crystal; symmetry; method; cell volume [Å³]; number of formula units Z
MoNb₂N₃; No. 123; DFT-r2SCAN; 127.1; 2
SrSnO₃; No. 74; rigid-ion Morse (force field); 267.6; 4